Calculated properties

crystal & symmetry & system & functional & remark & result \\
\hline
POFCl2 & P2_1/c & under an applied pressure of 6 GPa & LDA & - & computed Eg^dir 5.321 eV \\
Al4CuAg & P4/mcc & - & PET-MAD-S 1.6 (machine-learned potential) & - & formation energy -0.02 eV/atom \\
Lu(NH3)Br3 & P-1 & - & r2SCAN+rVV10 & - & occupation n_5d per Lu atom 1.4; VBM-referenced center of mass of the occupied Lu 5d partial DOS -1.92 eV; occupation n_4f per Lu atom 14; VBM-referenced center of mass of the occupied Lu 4f partial DOS -3.31 eV; occupation n_2p per N atom 4.3; VBM-referenced center of mass of the occupied N 2p partial DOS -5.04 eV \\
YScCSe & P63mc & - & HSE06 & - & computed E_gap 0.35 eV \\
PtRbO6I & P312 & (11-20) slab, 7.8 Å thick film & HSE06 & - & computed E_gap 2.14 eV \\
IrSrGe2 & R-3m & - & PBEsol & - & volume 20.7 A^3/atom \\
Ru2CaO6 & Pnma & temperature: 300 K & r²SCAN & - & κL,a 6.1 W/m-K; κL along b 9.5 W/m-K; lattice part of the thermal conductivity along c 6.3 W/m-K \\
a-O0.6667Zr0.3333 & - & O self-interstitial (O_i), site average & r²SCAN & the same calculation in HSE06 failed its lab check; a learned potential made the glass & donor level (0/+) above Ev 0.48 eV; acceptor level (−/0) above Ev 1.43 eV; double acceptor level (2−/−) above Ev 0.73 eV; transition level (2−/0) above Ev 1.08 eV \\
tetragonal silver gallium sulfide & - & vacancy on the Ga sublattice (V_Ga) & HSE06 & further charges may be stable & double donor level (+/2+) above Ev 0.03 eV; double donor level (+/2+) below Ec 2.22 eV \\
Ti2Ga2O7 & P2_1/c & - & WC & - & computed E_gap 3.40 eV \\
CuNi2La2 & P4/mbm & - & r²SCAN & - & Im ε_inter at ħω = 0.5 eV 86; Im ε_inter at ħω = 0.75 eV 49; Im ε_inter at ħω = 1 eV 43; Im ε_inter at ħω = 1.25 eV 30; Im ε_inter at ħω = 1.5 eV 27; Im ε_inter at ħω = 2 eV 22 \\
GaZn3Pt2Ca2 & Cm & - & r²SCAN & - & orbital-resolved DOS at EF for Ca 3d (eV⁻¹ per Ca atom) 0.42; orbital-resolved DOS at EF for Pt 5d (eV⁻¹ per Pt atom) 0.20; orbital-resolved DOS at EF for Zn 3d (eV⁻¹ per Zn atom) 0.009; orbital-resolved DOS at EF for Ga 4s (eV⁻¹ per Ga atom) 0.053; orbital-resolved DOS at EF for Ga 4p (eV⁻¹ per Ga atom) 0.76 \\